Simulation summary

When KIn2I3 (I4/mmm) is calculated with r2SCAN+rVV10 shifted to the HSE06 gap, the calculated onset above band gap is 0.02 eV, the onset of direct absorption at 10 per μm is 2.87 eV, the direct absorption at 589 nm is 1.6 per μm and the efficiency of an ideal solar cell 0.5 μm thick by direct absorption is 20.1 %. When the (10-11) surface of SrAuAl4Ge2 (R-3m) (ending in half a plane of Sr over Al) is calculated with DFT-r2SCAN, the outer atoms move out from slab middle (Sr) is -0.01 Å. We ran DFT-r2SCAN on Mn3 Ta2 V1 (No. 123) and found that its plasma frequency is 4.34 eV, its rms Fermi velocity is 6.45 ×10⁵ m/s, its resistivity times mean free path is 17.2 ×10⁻¹⁶ Ω m², its lowest plasma frequency is 4.21 eV, its highest plasma frequency is 4.58 eV and its resistivity times mean free path along best axis is 15.0 ×10⁻¹⁶ Ω m². When Bi1 Br6 Cs1 Na2 (No. 146) is calculated with DFT-r2SCAN, the static permittivity is 8.3. When Al1 Pd6 Si1 Sr2 (No. 12) is calculated with DFT-r2SCAN, the wavelength (dip in reflectance) is 570 nm and the reflectance (dip in reflectance) is 49 %. We ran r2SCAN+U+rVV10 on Cs2VI5 (Fmm2) and found that its mean Bader basin volume (Cs) is 40.6 Å³, its mean Bader basin volume (V) is 13.0 Å³ and its mean Bader basin volume (I) is 51.1 Å³. When Cl on O's site in AlVO4 (P-1) (site 2i at 0.48 0.38 0.29) is calculated with r2SCAN with HSE06 band edges (remark: further charges may be stable), the transition level above valence band (+1/0) is 3.05 eV and the transition level below conduction band (+1/0) is 1.67 eV. We ran DFT-r2SCAN on half-Heusler MgNiSb (F-43m) and found that its volume is 18.3 Å³ per atom. We ran DFT-r2SCAN on NiRu2Al3 (Cmmm) and found that its mean Bader charge (Ni) is -1.13 e, its mean Bader charge (Ru) is -2.49 e and its mean Bader charge (Al) is 2.03 e. When Zr2ZnB2 (Cmmm) is calculated with DFT-r2SCAN, the elastic constant (C11) is 388 GPa, the elastic constant (C12) is 87.2 GPa, the elastic constant (C13) is 86.6 GPa, the elastic constant (C22) is 197 GPa, the elastic constant (C23) is 117 GPa and the elastic constant (C33) is 289 GPa. When Cu2 Ho2 In1 (No. 127) is calculated with DFT-r2SCAN, the zero point swelling is 0.33 % of volume, the volume at 300 K is 20.76 Å³/atom, the density at 300 K is 9.15 g/cm³, the static bulk modulus is 80 GPa, the bulk modulus at 0 K is 79 GPa and the bulk modulus at 300 K is 77 GPa. When the (100) surface of Zr5Si4 (P41212) (ending in Si over half a plane of Zr and Zr2Si) is calculated with DFT-r2SCAN, the tensile surface stress averaged over directions is 2.0 N/m. We ran DFT-HSE06 on As1 Cu1 Ge1 S1 (No. 160) and found that its net moment is 0.00 μB per atom. We ran DFT-r2SCAN on Cr1 Fe2 V3 (No. 123) and found that its interband ε2 (0.5 eV) is 47, its interband ε2 (0.75 eV) is 41, its interband ε2 (1 eV) is 30, its interband ε2 (1.25 eV) is 26, its interband ε2 (1.5 eV) is 24 and its interband ε2 (2 eV) is 24. We ran r2SCAN+rVV10 shifted to the HSE06 gap on La3 S8 Tl4 Y1 (No. 166) and found that its calculated onset above band gap is 0.80 eV, its onset of direct absorption at 10 per μm is 3.77 eV, its direct absorption at 589 nm is 0.00 per μm and its efficiency of an ideal solar cell 0.5 μm thick by direct absorption is 2.7 %. When the Mg/a-HfSiO4 interface is calculated with DFT-r2SCAN (remark: a learned potential made the glass), the work function of the parted electrode is 3.52 eV.